Simulation summary

ScCuGe [P$\bar{6}$2m] by r²SCAN → Ge 4p electron count per atom (filled states) 3.5, Ge 4p-band center vs. E$_F$ (occupied states) -3.10 eV